First-principles data

[r2SCAN+rVV10] rhombohedral Ag3Sc3TiTe8 [R-3m]: Vzz at the Ti nucleus = -1.33 ×10²¹ V/m², asymmetry parameter η of the Ti EFG tensor = 0.00, absolute value of the nuclear quadrupole coupling constant of titanium = 7.93 MHz, highest Ti NQR frequency = 1.70 MHz
[r²SCAN] monoclinic CuAu3ZnGa [P2_1/m]: absolute value of the nuclear quadrupole coupling constant of zinc = 7.06 MHz, highest Zn NQR frequency = 2.10 MHz, Vzz at the Ga nucleus = 4.73 ×10²¹ V/m², asymmetry parameter η of the Ga EFG tensor = 0.65, absolute value of the nuclear quadrupole coupling constant of gallium = 19.6 MHz, highest Ga NQR frequency = 10.5 MHz
[r2SCAN+U] trigonal LiAgPuCl6 [P-31c]: mean Bader basin volume V_Bader of Li = 3.7 Å^3, mean Bader basin volume V_Bader of Ag = 19.7 Å^3, mean Bader basin volume V_Bader of Pu = 18.1 Å^3, mean Bader basin volume V_Bader of Cl = 30.4 Å^3
[r²SCAN] monoclinic AgAu8Ge2 [C2/m]: density of states at the Fermi level = 0.30 per eV per atom
[r2SCAN+rVV10 with HSE06 band edges] cubic BaTe(100)/hexagonal CaIn2P2(0001) heterointerface: valence band step from CaIn2P2 to BaTe = -1.39 eV, conduction band step from CaIn2P2 to BaTe = -0.484 eV
[r²SCAN] Sr3Au4Al7 [C2/m]: mean Bader basin volume V_Bader of Sr = 17.9 Å^3, mean Bader basin volume V_Bader of Au = 34.4 Å^3, mean Bader basin volume V_Bader of Al = 14.6 Å^3
[r2SCAN+rVV10] tetragonal TiAl(110) on rhombohedral KErS2(0001): shortest film–substrate distance = 3.62 angstrom, interfacial dipole energy = 2.19 eV
[r²SCAN] ScPdAu [I4mm]: calculated electronic band gap Eg with SOC included = 0.00 eV
[r²SCAN] phi-AgIn2, +0.5% [110] uniaxial strain: ρ = 8.323 g/cm³, average nearest-neighbor distance = 2.930 angstrom, shortest In nearest-neighbour distance = 2.955 angstrom, longest In–neighbour distance in the first coordination sphere = 3.685 angstrom
[r²SCAN] hexagonal YIr3Ga2 [P6/mmm], (11-21) slab, outermost layer a half layer of Ir, subsurface YIr2Ga2: outward shift δz of outer Ir atoms with respect to mid-slab = -0.49 angstrom
[r²SCAN] tetragonal YCuBC [P4/nmm]: density of states at the Fermi level = 0.23 per eV per atom
[r²SCAN] orthorhombic La2Fe5C4 [Fmmm]: E_form = 0.0 eV/atom
[r²SCAN] cubic BaTiO3 [Pm-3m]: ω_max(Γ) of the simulation cell = 748.9 cm⁻¹
[r2SCAN+rVV10] fcc Ni(111) on rhombohedral Ga2O3(0001): shortest film–substrate distance = 2.46 angstrom, interfacial dipole energy = -0.0444 eV
[r²SCAN] monoclinic SrBeF4 [P2_1/c]: rms vibrational amplitude of strontium along a single axis at T = 298 K = 0.097 angstrom, rms vibrational amplitude of beryllium along a single axis at T = 298 K = 0.098 angstrom, rms vibrational amplitude of fluorine along a single axis at T = 298 K = 0.124 angstrom
[r²SCAN] orthorhombic K2Se3 [Cmc2_1]: electron–phonon contribution to dE_g/dT near 300 K (r2SCAN phonons, no thermal expansion) = -0.675 meV/K
[HISS+SOC] monoclinic InGa3Al2N6 [C2], (100) slab, 9.6 Å slab: calculated lowest direct band-gap energy E_dir = 3.596 eV
[r2SCAN+rVV10] C14H15F6IrO [P-1]: ΔE_hull = 237 meV/atom, crystal binding energy relative to isolated atoms = 4.75 eV/atom, ρ = 2.33 g/cm³, formation energy with SOC = -0.463 eV/atom
[r²SCAN] Y12Co6Sn [Im-3]: Curie point Tc = 204 K, magnetic ordering temperature in the mean-field approximation = 352 K, TCW = 352 K
[r2SCAN+rVV10] tetragonal AuCl [I4_1/amd]: shear modulus = 4.1 GPa, tensile modulus = 11.6 GPa, Poisson's ratio = 0.42, ρ = 7.95 g/cm³, bulk modulus under hydrostatic loading = 22.6 GPa, A^U = 3.0; vs measured: density 7.8 g/cm³ (293 K, pycnometry)
[r2SCAN+rVV10] tetragonal TiAl(110) on cubic VH2(110): interface separation energy = 3.03 J m⁻², shortest film–substrate distance = 1.99 angstrom, ΔΦ (TiAl relative to VH2) = 0.23 eV
[r²SCAN] WPt2Si3 [Pmc21]: cell volume per atom = 15 Å^3/atom
[r²SCAN] WSi2/Si(111) Schottky junction, with In segregated at the interface: areal energy density of the interface = 1.66 J m⁻²
[r²SCAN] monoclinic Fe3CoPd4 [C2/m]: 3d orbital population per Fe atom (occupied states) = 6.5, occupied Fe 3d band centre relative to EF = -3.36 eV, 3d orbital population per Co atom (occupied states) = 7.7, occupied Co 3d band centre relative to EF = -2.56 eV, 4d orbital population per Pd atom (occupied states) = 9.3, occupied Pd 4d band centre relative to EF = -3.53 eV
[r2SCAN+rVV10] Fm-3m LaBi(100) on Aea2 Si2CN4(100) (remark: this method failed a lab check: work of separation): interface separation energy = 1.00 J m⁻²
[vdW-DF2] cubic TiReFe4 [F-43m]: net spin moment = 0.9 μ_B/atom
[r2SCAN+rVV10 with HSE06 band edges] orthorhombic BaSiN2(010)/cubic RbHgF3(110) heterointerface: valence band step from RbHgF3 to BaSiN2 = 1.55 eV, conduction band step from RbHgF3 to BaSiN2 = 3.46 eV
[r2SCAN+U] triclinic Ca2MgFe(CO3)4 [P-1], evaluated at temperature T = 300 K: upper cut-off frequency enclosing 50% of the integrated spectral thermal conductivity κ(ω) = 76 cm⁻¹, upper cut-off frequency enclosing 90% of the integrated spectral thermal conductivity κ(ω) = 194 cm⁻¹
[r2SCAN+U] trigonal LaScNpO6 [P-31c]: net spin moment = 0.1 μ_B/atom
[r2SCAN+rVV10] hexagonal HgO: mean onsite force constant of the mercury atoms = 210 N/m, mean onsite force constant of the oxygen atoms = 164 N/m
[r²SCAN] monoclinic KGa(SO4)2 [C2/m]: specific isochoric heat capacity cv at T = 298 K = 0.648 kJ/(kg K)